tetragonal Ca1 S3 [P-421m] by PET-OMAD-S (machine-learned potential) -> c44 22.25 GPa, max. Γ phonon freq. (computed cell) 458.3 cm^-1, Voigt-Reuss-Hill Poisson ratio ν_VRH 0.278, vL (polycrystal) 5.469 km s⁻¹, polycrystalline transverse sound velocity 3.031 km s⁻¹, Debye temperature (elastic) 374.6 K
tetragonal Fe1 Zn1 Zr2 [P4/mmm] by r²SCAN -> volume 17.6 Å3/atom
hexagonal Cu2 Sr1 [P6/mmm] by r²SCAN -> abs(CQ) for Cu 22.3 MHz, highest-frequency Cu NQR line 11.2 MHz
tetragonal Ir1 Ni2 W1 [I-4m2] by r²SCAN -> reflectivity for light of wavelength 450 nm 62 %, reflectivity for light of wavelength 550 nm 58 %, reflectivity for light of wavelength 633 nm 57 %, reflectivity for light of wavelength 650 nm 57 %
LaPt2 [Cmmm] by r²SCAN -> formation energy from the elements -1.10 eV per atom
monoclinic O8 Sn1 Zr3 [P2], temperature: 300 by Boltzmann equation in the hybrid HSE06 -> HSE06-BTE ⟨κl⟩ at 300 K 9.15 W/m·K, lattice thermal conductivity along the least conductive direction at 300 K (BTE, HSE06) 6.86 W/m·K, ratio of maximum to minimum directional lattice thermal conductivity at 300 K from the Boltzmann transport equation with HSE06 1.56, mean relative phonon linewidth at 300 K (BTE, HSE06) 1.60 %, wave-like tunneling fraction of κL at 300 K from the Boltzmann transport equation with HSE06 4.43 %
tetragonal Ag3 Ba2 Bi4 Sc1 [P-4m2] by r2SCAN+rVV10 -> theoretical band gap including spin-orbit coupling 0.00 eV
rhombohedral Co8 Hf3 Zn1 [R3m] by r²SCAN -> Hf spin moment magnitude (with SOC) 0.27 μ_B, net spin moment μS from a spin-orbit calculation 9.21 μB per formula unit
orthorhombic Bi1 O4 V1 [Cmcm] by r²SCAN -> dE_g/dP -39.4 meV/GPa, theoretical dE_g/d ln V 1.98 eV, theoretical logarithmic volume derivative of the minimum direct bandgap 3.26 eV, hydrostatic bulk modulus 50.2 GPa; vs measured: Bi1 O4 V1 (C2/c): bulk modulus = 150 GPa
monoclinic Al1 Cu2 Mn2 Ni1 [C2/m] by r²SCAN -> magnetic moment 0.00 μB/atom
Heusler MgNi2In [Fm-3m] by r²SCAN -> volume 14.3 Å3/atom
GeTe2 [Ibam] by r2SCAN+rVV10 -> volume 34.6 Å3/atom
Nb3Mo2Ir [Cmmm] by r²SCAN -> DOS(EF) (with SOC) 0.42 per eV per atom
Ti4O5F [C2] by r²SCAN -> highest magnetic moment on any atom 0.25 μ_B, Js 0.00 T, FM stabilisation energy against the most favourable competing order -3 meV per magnetic atom
La4Pt2In5 [P2/m] by r²SCAN -> DOS(EF) (with SOC) 0.70 per eV per atom
orthorhombic Ge1 Ni2 Te1 [Pmmn] by r²SCAN -> ρλ product along the least favorable axis 13.1 ×10⁻¹⁶ Ω m²
ScHfTe4 [P2/m] by r2SCAN+rVV10 -> unscreened Drude ħω_p 3.31 eV, smallest principal value of unscreened ħω_p 2.63 eV, lowest-energy plasmon 1.19 eV, optical transparency window width ΔE above the plasmon 0.00 eV, opaque-surface solar absorptance α_sol 60 %, visible light transmission (VLT) through a 10 nm film 39 %
orthorhombic Cl3 F1 Tl2 V1 [Immm] by r2SCAN+U+rVV10 -> dE_g/dP -15.6 meV/GPa, theoretical dE_g/d ln V 0.57 eV, theoretical logarithmic volume derivative of the minimum direct bandgap 0.57 eV, volume dependence of the magnetic moment, ∂ln m/∂ln V 0.04, hydrostatic bulk modulus 36.7 GPa
tetragonal Am1 F8 Na3 [I4/mmm] by r²SCAN -> Am spin moment magnitude (with SOC) 3.56 μ_B, net spin moment μS from a spin-orbit calculation 3.82 μB per formula unit
Rb2WBr4Cl2 [C2/m] by r2SCAN+U+rVV10 -> average Bader charge of Rb 0.87 e, average Bader charge of W 1.95 e, average Bader charge of Br -0.61 e, average Bader charge of Cl -0.63 e
Ca6InO8 [Fm-3m] by r²SCAN -> Curie point temperature 93 K, mean-field ordering temperature 159 K, TCW 159 K, bandwidth of spin-wave excitations 687 meV
orthorhombic Au1 Eu1 [Pnma] by r²SCAN -> density of states at the Fermi level 0.70 per eV per atom
TmTl(111)/CuPN2(100) by r2SCAN+rVV10 (remark: this method failed a lab check: work of separation) -> work of separation (WoS) 4.11 J/m^2
Heusler Ru2MnGa [Fm-3m] by B3LYP -> formation energy from the elements -0.31 eV per atom
trigonal ordered Hg0.5Cd0.5Te [P3m1], Te vacancy defect (Vac(Te)), Wyck. 1b, frac. coords. 1/3 2/3 0.87 by r2SCAN+rVV10 with HSE06 band edges (remark: further charges may be stable) -> (2+/0) level relative to the valence band maximum 0.29 eV, (2+/0) level's depth below the conduction band minimum 0.32 eV
amorphous Ge36S50Se14 by r2SCAN+rVV10 (remark: a learned potential made the glass; its conductivities tend to be high) -> minimum thermal conductivity κ_min at 300 K from the Cahill model 0.36 W/m·K, high-temperature k_min from the Cahill model 0.37 W/m·K, longitudinal acoustic velocity 2.82 km s⁻¹, transverse speed of sound 1.62 km s⁻¹
R-3m NaScO2(0001) on R-3m YOF(0001) by r2SCAN+rVV10 -> work of separation (WoS) 0.302 J/m^2, shortest interatomic distance across the interface 2.35 angstrom, interface dipole Δ -0.0744 eV
monoclinic In1 O9 P3 [Cc], valence-band holes by r2SCAN + spin-orbit coupling (remark: The holes are so heavy that they may hop rather than move in bands, which the calculation assumes) -> S (300 K, doping 1e+18 cm⁻³) 729 uV/K, S (300 K, doping 1e+19 cm⁻³) 530 uV/K, S (300 K, doping 1e+20 cm⁻³) 333 uV/K, S (300 K, doping 1e+21 cm⁻³) 144 uV/K
rhombohedral N2 O6 Zn1 [R3] by r2SCAN+rVV10 -> average Bader charge of Zn 1.48 e, average Bader charge of N 0.89 e, average Bader charge of O -0.54 e
rhombohedral Cl12 Fe1 Sc7 [R-3] by r²SCAN -> electric field gradient (EFG) Vzz at iron nuclei 7.83 ×10²¹ V/m², iron electric field gradient (EFG) asymmetry parameter 0.01
tetragonal Ba4 P1 Sn1 [P4/mmm] by r²SCAN -> net spin moment μS from a spin-orbit calculation 0.96 μB per formula unit
monoclinic Ag1 O4 P1 Zn1 [P21], F atom occupying an O lattice site (F(O)), Wyckoff position 2a (0.33, 0.47, 0.16) by HSE06 -> (+/-) level relative to the valence band maximum 3.36 eV, (+/-) level's depth below the conduction band minimum 0.53 eV